First-principles data

When SrAgZnF6 (C2/c, #15) is calculated with r²SCAN, the antiferromagnetic ordering temperature is 1.1 K, the molecular-field ordering temperature is 1.7 K, the Curie–Weiss θ is 1.4 K, the magnon energy bandwidth is 1.4 meV, the spin-wave velocity vsw (maximum) is 0.17 km/s and the lowest magnon propagation speed is 0.05 km/s.
We ran RPBE on CuGe2As3 (Cc, #9) (compare: mixture) and found that its RPBE equilibrium volume is 23.60 Å³/atom and its RPBE enthalpy of formation ΔHf at 0 K is -0.013 eV/atom.
When a sheet of YPSe4 (P-1) (2 layers) is calculated with r2SCAN+D3(BJ), the surface ionisation energy is 6.15 eV.
We ran r²SCAN on LiPdPtGa (I-4m2, #119) and found that its color coordinate L* is 83, its color coordinate a* is 1, its b* value is 7 and its C* is 7.